Calculated properties

crystal  symmetry  functional  result
YVO4  I41/amd  r2SCAN+rVV10  max. AOFM for longitudinal acoustic waves 2.29 10⁻¹⁵ s³/kg; largest Brillouin scattering figure of merit n⁷p²/ρv 180 10⁻⁹ m² s/kg; orientation-averaged dn/dp 2.72 10⁻³ per GPa; highest photoelastic stress coefficient 15.67 per TPa
monoclinic potassium phosphinate (KH2PO2)  C2/c  r2SCAN+rVV10  max. AOFM for longitudinal acoustic waves 10.19 10⁻¹⁵ s³/kg; largest Brillouin scattering figure of merit n⁷p²/ρv 177 10⁻⁹ m² s/kg; orientation-averaged dn/dp 23.28 10⁻³ per GPa; highest photoelastic stress coefficient 7.16 per TPa
BaCu2SnSe4  Ama2  r2SCAN+rVV10  max. AOFM for longitudinal acoustic waves 56.90 10⁻¹⁵ s³/kg; largest Brillouin scattering figure of merit n⁷p²/ρv 1979.7 10⁻⁹ m² s/kg; orientation-averaged dn/dp 7.50 10⁻³ per GPa; highest photoelastic stress coefficient 36.7 per TPa
chalcopyrite magnesium germanium diphosphide  -  r2SCAN+rVV10  max. AOFM for longitudinal acoustic waves 15.33 10⁻¹⁵ s³/kg; largest Brillouin scattering figure of merit n⁷p²/ρv 70.2 10⁻⁹ m² s/kg; orientation-averaged dn/dp -7.01 10⁻³ per GPa; highest photoelastic stress coefficient 32.7 per TPa
monoclinic Rb2InTe2  P2_1/c  r2SCAN+rVV10  max. AOFM for longitudinal acoustic waves 153.00 10⁻¹⁵ s³/kg; largest Brillouin scattering figure of merit n⁷p²/ρv 1223.4 10⁻⁹ m² s/kg; orientation-averaged dn/dp 32.65 10⁻³ per GPa